First-principles data

[DFT-HSE06] zircon-type HfO4Si, vacancy-assisted diffusion of substitutional carbon on oxygen sites, q = 0 (remark: In r2SCAN a form with the empty site further from the guest, or the host further rearranged, lies up to 0.8 eV below the lowest compact form): migration barrier along [1 0 0] = 1.86 eV
[DFT-r2SCAN] zinc-blende SZn, migration of the zirconium interstitial, q = +2 (remark: this method missed its lab check): 3D migration barrier = 0.74 eV
[DFT-HSE06] corundum Al2O3, migration of the zirconium interstitial, q = +4 (remark: 2 of the search's elastic bands or relaxations gave no result, which could hide a lower path; r2SCAN's value in the smaller cell, where this and the later corrections are taken, differs from the larger cell's by 0.26 eV; this method missed its lab check): 3D migration barrier = 4.19 eV
[DFT-r2SCAN] β-Ga2O3, migration of the palladium interstitial, q = +2: migration barrier along [0 1 0] = 1.15 eV, diffusion barrier in the (1 0 0) plane (upper limit) = 1.99 eV, upper bound to the energy barrier for migration in three dimensions = 2.01 eV
[RPA+ on HSE06's orbitals] zinc-blende BN, migration of the tungsten interstitial, q = +2 (remark: r2SCAN's value in the smaller cell, where this and the later corrections are taken, differs from the larger cell's by 0.29 eV; this method missed its lab check): 3D migration barrier = 2.09 eV
[HSE06 on a learned potential's paths] Ag3PS4 in P-43n, Ag migration by the vacancy mechanism, charge: 1, path: the easiest: diffusion energy barrier = 0.14 eV
[RPA+ on r²SCAN's orbitals] TeZn, migration of the bromine interstitial, q = -1 (remark: this method missed its lab check): 3D migration barrier = 0.87 eV
[DFT-HSE06] ordered ferroelectric Hf0.5Zr0.5O2, migration of the copper interstitial, q = +1 (remark: this method missed its lab check): migration barrier along [1 0 0] = 1.11 eV
[DFT-r2SCAN] orthorhombic N2OSi2, migration of the aluminum interstitial, q = +1 (remark: this method missed its lab check): migration barrier along [0 0 1] = 0.71 eV
[DFT-r2SCAN] α-quartz O2Si, migration of the bromine interstitial, q = +1 (remark: this method missed its lab check): migration barrier along [0 0 1] = 0.47 eV
[HSE06 on a learned potential's paths] B3 BeS, sulfur vacancy migration, ion charge: -2, path: the easiest: diffusion energy barrier = 2.50 eV
[DFT-r2SCAN] polar orthorhombic HfO2, migration of the carbon interstitial, q = -2: migration barrier along [0 0 1] = 1.14 eV, diffusion barrier in the (0 1 0) plane (upper limit) = 1.43 eV, upper bound to the energy barrier for migration in three dimensions = 2.25 eV